{"compound": "CsCuNpS3 (cesium copper neptunium sulfide)", "space_group": "Cmcm", "method": "r2SCAN+rVV10", "elastic constant (C44) [GPa]": 16.7, "elastic constant (C55) [GPa]": 30.9, "elastic constant (C66) [GPa]": 20.5}
{"compound": "BaCa6Mg6 intermetallic", "space_group": "Immm", "method": "r2SCAN meta-GGA", "elastic constant (C44) [GPa]": 9.0, "elastic constant (C55) [GPa]": 8.5, "elastic constant (C66) [GPa]": 13.1}
{"compound": "CaHf(PO4)2", "space_group": "C2/m", "method": "r2SCAN meta-GGA", "elastic constant (C46) [GPa]": 15.7}
{"compound": "La2PS", "space_group": "P4/mmm", "method": "r2SCAN+rVV10", "elastic constant (C11) [GPa]": 143, "elastic constant (C12) [GPa]": 78.6, "elastic constant (C13) [GPa]": 26.5, "elastic constant (C33) [GPa]": 202, "elastic constant (C44) [GPa]": 32.5, "elastic constant (C66) [GPa]": 84.4}